Computed values

FeSrF₅ [C2/c] was studied in r2SCAN+U, where its nearest neighbours (Fe–F) equals 1.88 Å and its nearest neighbours (Sr–F) equals 2.38 Å.

Within DFT-r2SCAN, Al₁₂Ni₆Sr [R3̄m] is found to have a nearest neighbours (Ni–Al) of 2.35 Å and a nearest neighbours (Sr–Al) of 3.28 Å.

Within DFT-r2SCAN, Al₂ZnMg₃Y₃ [P6̄2m] is found to have a nearest neighbours (Mg–Zn) of 2.84 Å, a nearest neighbours (Mg–Al) of 2.87 Å and a nearest neighbours (Y–Zn) of 3.10 Å.

C₁₄H₁₇N₃S [P1̄] was studied in r2SCAN+rVV10, where its nearest neighbours (H–N) equals 1.02 Å, its nearest neighbours (C–H) equals 1.08 Å, its nearest neighbours (C–N) equals 1.16 Å, its nearest neighbours (C–C) equals 1.36 Å and its nearest neighbours (C–S) equals 1.68 Å.